DFT results

- NaYGeO₄ (No. 62): r2SCAN energy offset between the first and second valence bands 0.00 eV
- TlLuS₂ (No. 166): r2SCAN energy offset between the first and second valence bands 0.90 eV
- CuSc₂SbO₆ (No. 146): r2SCAN energy offset between the first and second valence bands 0.12 eV
- senarmontite (Sb₂O₃): r2SCAN+rVV10 energy offset between the first and second valence bands 0.00 eV
- Fr₂NaIrF₆ (No. 225): r2SCAN energy offset between the first and second valence bands 0.00 eV
- HfTiGe2O8 (I-4m2): r2SCAN energy offset between the first and second valence bands 0.05 eV
- Rb₂Tl₂S₃ (No. 12): r2SCAN+rVV10 energy offset between the first and second valence bands 1.02 eV
- CaBiVO₅ (No. 14): r2SCAN energy offset between the first and second valence bands 0.00 eV
- Cs2RbTl3Br6 (C2/m): r2SCAN+rVV10 energy offset between the first and second valence bands 0.00 eV
- pyrochlore Hg₂Ta₂O₇: r2SCAN energy offset between the first and second valence bands 0.00 eV
- CsCuSeBr₆ (No. 5): r2SCAN+rVV10 energy offset between the first and second valence bands 0.13 eV
- RbLiSnSe₃ (No. 11): r2SCAN+rVV10 energy offset between the first and second valence bands 0.24 eV